HSE06 hybrid DFT predicts that Co$_2$In$_2$O$_7$ (space group I4$_1$/amd) has a sizes of the largest moments within atomic spheres (Co) of 1.04 μB.

r2SCAN meta-GGA gives NbB$_3$ (space group C2/c) a density of 6.01 g/cm³, an energy above competing phases of 95 meV/atom, a cohesive energy of 6.74 eV/atom and a states at Fermi level of 0.22 per eV per atom.

SOGGA gives RuIrNi2Al4 (space group R-3m) (remark: doubtful: it includes the strain energy of another functional's geometry) an energy of formation of -0.71 eV per atom.

HISS gives AuPd$_2$Zn (space group P4/mmm) (remark: doubtful: it relaxed to a cell whose proportions differ from the given one's by over 8%) a bulk modulus of 153 GPa.